Calculations on orthorhombic AgBiZnO₄ (space group Imma, orthorhombic) with HSE06 + SOC yield a undoped Seebeck coefficient (c, 300 K) of -541 μV/K, a undoped Seebeck coefficient (c, 600 K) of -266 μV/K and a undoped Seebeck coefficient (c, 900 K) of -190 μV/K. With r2SCAN + SOC, we obtain for Sc4CoRhCu2 (space group R-3m) a magnetic anisotropy constant of -0.083 MJ/m³ and a magnetic anisotropy energy of -0.069 meV per magnetic atom. With r2SCAN, we obtain for orthorhombic HfZrAuZn (space group Amm2, orthorhombic) a states at Fermi level with spin-orbit coupling of 0.83 per eV per atom. With r2SCAN, we obtain for cubic Ca₁₂MgAg₆ (space group Im3̄, cubic) a unscreened plasma energy of free electrons of 2.93 eV, a lowest plasmon of 4.28 eV, a width of clear window above plasmon of 0.00 eV, a plasmonic quality −ε1/ε2 at 633 nm of 1.4, a sunlight absorbed by an opaque piece of 26 % and a daylight through a 10 nm film of 53 %. Calculations on NbSeS (space group P-3m1) (4 + 4 superlattice) with OFR2 yield a density of states within about 0.4 eV of the Fermi level of 0.550 states/eV per atom. Calculations on triclinic K₂In₂SiGe₃O₁₂ (space group P1, triclinic) with HSE06 (remark: doubtful) yield a hole mass (harmonic mean over directions) of 3.930 m_e. Calculations on tetragonal BaAcGaO₄ (space group I4mm, tetragonal) with r2SCAN yield an electron effective mass of 0.53 electron masses. Calculations on rhombohedral Ga₂Al₃N₃P₂ (space group R3m, rhombohedral) with SevenNet-0 (machine-learned potential) yield a volume of 14.3 Å³ per atom. With PBE+D3, we obtain for L21 Co₂FeSi a volume of 10.8 Å³ per atom. Calculations on tetragonal FeCo₇ (space group P4/mmm, tetragonal) with r2SCAN yield a magnetic moment of 2.03 μB per atom. With r2SCAN + SOC, we obtain for mobile electrons in cubic Ca₆SnO₈ (space group Fm3̄m, cubic) a highest power factor over relaxation time (300 K) of 2.7 ×10¹⁰ W/(m K² s), a highest power factor over relaxation time (600 K) of 7.4 ×10¹⁰ W/(m K² s) and a highest power factor over relaxation time (900 K) of 13 ×10¹⁰ W/(m K² s). Calculations on a neutral Al vacancy in tetragonal AgCu₂Al (space group P4mm, tetragonal) (supercell of 32 atoms) with r2SCAN yield a density of states within about 0.4 eV of the Fermi level of 0.275 states/eV per atom. With r2SCAN, we obtain for the (11-20) surface of TmMo6Se8 (space group R-3) (ending in Se over Se and Mo) an outer atoms move out from slab middle (Se) of 0.05 Å. Calculations on rhombohedral Zr₂GaC (space group R3m, rhombohedral) with WC yield a formation energy of -0.79 eV per atom. Calculations on the (111) facet of orthorhombic YGe₂ (space group Cmcm, orthorhombic) (top layer half a plane of Ge, then Ge) with r2SCAN yield an outer atoms move out from slab middle (Ge) of -0.94 Å. Calculations on RbAuSe3 (space group C2/c) with r2SCAN+rVV10 yield an energy above hull of 33 meV/atom, a cohesive energy of 3.07 eV/atom, a density of 5.83 g/cm³ and a formation energy with spin-orbit coupling of -0.512 eV/atom.